First-principles data

DFT-r2SCAN predicts that tetragonal IrNiCu (#107) (at 2.5 GPa) has a ΔV/V of -1.044 %. DFT-r2SCAN predicts that rhombohedral CsK2BiF6 (#146) (at 3 GPa) has a ΔV/V of -11.49 %.